Formula; Symmetry; Theory; Result
TiOTe; P3m1; PBEsol; unit cell volume (3 atoms) 55.53 Å³
C6H6S6; P2_1/c; HSE06+D3; "unit cell volume 505.0 Å³; number of formula units Z 2; volume per atom 14.03 Å³"